Simulation summary

Within DFT-r2SCAN, Ba2CrH6 (Fm-3m) is found to have a number of 5p electrons per barium atom in filled states of 6.0, a DOS-weighted average of E − E<sub>F</sub> over occupied Ba 5p states of -14.84 eV, a number of 3d electrons per chromium atom in filled states of 5.1, a DOS-weighted average of E − E<sub>F</sub> over occupied Cr 3d states of -3.56 eV, a number of 1s electrons per hydrogen atom in filled states of 1.4 and a DOS-weighted average of E − E<sub>F</sub> over occupied H 1s states of -4.99 eV.